| Crystal | Symmetry | Functional | Remark | Result |
|---|---|---|---|---|
| cubic Cr2Ru | Fd-3m | PET-OMat-S (machine-learned potential) | - | conventional cell volume 295.6 Å³; number of atoms in the cell 24; volume per atom 12.32 Å³ |
| NdTe3 | Cmcm | r2SCAN | - | unit cell volume (Z = 4) 517.4 Å³ |
| rocksalt ScN | - | r2SCAN | - | unit-cell volume (8 atoms) 91.73 Å³; volume per atom 11.47 Å³ |
| orthorhombic SrMn3O7 | Pmmn | PBE+U | - | unit cell volume (22 atoms) 303.6 Å³; volume per atom 13.80 Å³ |
| orthorhombic TiAsTe | Immm | PBEsol | - | unit-cell volume 234.2 Å³; number of formula units Z 4 |
| triclinic BaLa7Y24O48 | P-1 | HSE06 | - | volume of the unit cell (Z = 1) 1259 Å³ |
| tetragonal Sr2HfSe4 | I4/mmm | HSE06 | - | volume of the conventional unit cell (Z = 2) 410.2 Å³ |
| orthorhombic SrRuNi | Imma | SevenNet-0 (machine-learned potential) | - | unit cell volume (Z = 4) 222.1 Å³ |
| CsRbO2 | C2221 | r2SCAN | - | unit cell volume (16 atoms) 387.4 Å³ |
| orthorhombic TiMo | Cmmm | PBEsol | - | unit cell volume 61.58 Å³; number of formula units Z 2 |
| beta-NaFeO2-type MgSiN2 | - | PBEsol | - | volume of the unit cell (16 atoms) 170.5 Å³ |
| tetragonal Na3CuTa4O12 | P-4m2 | r2SCAN | - | conventional cell volume 456.4 Å³; number of formula units Z 2; volume per atom 11.41 Å³ |
| Ac2O3 | P-3m1 | HSE06 | - | cell volume V (Z = 1) 91.00 Å³ |
| tetragonal NaAgSe | P4/nmm | WC | - | unit cell volume (6 atoms) 127.8 Å³ |
| cubic antiperovskite Ca3GeO | Pm-3m | SCAN0 | - | cell volume (Z = 1) 104.1 Å³ |
| monoclinic Mg2Zn4SSe5 | Cm | HSE06 | - | unit cell volume 565.2 Å³; number of formula units Z 2 |
| tetragonal BeHg4S5 | I-4 | PET-OMAD-S+D3(BJ) (machine-learned potential) | - | volume of the conventional unit cell 434.6 Å³; number of atoms in the cell 20 |
| monoclinic LiOH·4H2O | Cm | r2SCAN+D4 | - | unit cell volume 208.5 Å³; number of formula units Z 2; volume per atom 6.950 Å³ |
| tetragonal Nb3Fe2Pd | P4/mmm | HSEsol | doubtful | cell volume (Z = 1) 91.28 Å³ |
| monoclinic C2H12B2N2 | P21/c | PET-MAD-S 1.6+D3(BJ) (machine-learned potential) | - | unit cell volume (Z = 2) 261.9 Å³ |
| rocksalt CrN | - | PET-OMat-S (machine-learned potential) | not the ground state | unit cell volume 70.34 Å³; number of atoms in the cell 8 |
| orthorhombic MnNiO2 | Cmmm | HSE06 | doubtful | unit cell volume 161.1 Å³; number of atoms in the cell 16; volume per atom 10.07 Å³ |
| monoclinic CrVF5 | C2/c | r2SCAN+U+rVV10 | - | volume of the conventional unit cell 339.6 Å³; number of atoms in the cell 28 |
| cubic Sc3BiO | Pm-3m | r2SCAN | - | cell volume (Z = 1) 90.71 Å³; volume per atom 18.14 Å³ |